Computed values

Task: estimate the GGA-PBEsol result for LaTaO4 (space group Cmc21).
Answer: volume of the conventional unit cell (Z = 4) 323.7 Å³ and volume per atom 13.49 Å³

Q: What does r²SCAN give for ScAg8 (space group I4/mmm)?
A: The volume of the conventional unit cell is 318.7 Å³, the number of atoms in the cell is 18 and the volume per atom is 17.71 Å³.

Q: What does GAM give for Mo2Ru (space group Cmme)?
A: The volume of the conventional unit cell (Z = 4) is 182.1 Å³.

Task: estimate the PET-MAD-S 1.6 (machine-learned potential) result for NbRh2Al3 (space group P4/mmm).
Answer: volume of the conventional unit cell 86.55 Å³ and number of formula units Z 1

Q: What does r²SCAN give for Y2Au4Zn (space group C2/m)?
A: The volume of the conventional unit cell is 289.2 Å³ and the number of formula units Z is 2.

Q: What does BLYP give for LuAu₄In (space group Cmmm)?
A: The volume of the conventional unit cell is 251.6 Å³ and the number of atoms in the cell is 12.

Q: What does SevenNet-0 (machine-learned potential) give for In₃AsSb₂ (space group I4/mmm)?
A: The volume of the conventional unit cell (Z = 2) is 326.4 Å³ and the volume per atom is 27.20 Å³.

Task: estimate the r2SCAN+rVV10 result for 2H-WSSe.
Answer: volume of the conventional unit cell (Z = 2) 116.2 Å³ and volume per atom 19.37 Å³

Task: estimate the GGA-PBEsol result for CdSnTe₂ (space group P4/mmm).
Answer: volume of the conventional unit cell (4 atoms) 115.6 Å³

Task: estimate the r²SCAN result for Sr₃N₂ (space group P3̄m1).
Answer: volume of the conventional unit cell 126.5 Å³ and number of formula units Z 1

Task: estimate the GGA-PBEsol result for PbB2Se4 (space group I422).
Answer: volume of the conventional unit cell 300.6 Å³ and number of atoms in the cell 14

Task: estimate the r²SCAN result for Ag₃Sn₄ (space group C2/m).
Answer: volume of the conventional unit cell 328.3 Å³, number of atoms in the cell 14 and volume per atom 23.45 Å³